Formula & Symmetry & Method & Result \\
\hline
CaTaNO2 & I4/mcm & PBEsol & cell volume V (Z = 4) 240.3 Å³; volume per atom 12.02 Å³ \\
Bi1 Hf2 N1 & P6$_3$/mmc, no. 194 & r2SCAN & cell volume V 140.7 Å³; number of atoms in the cell 8 \\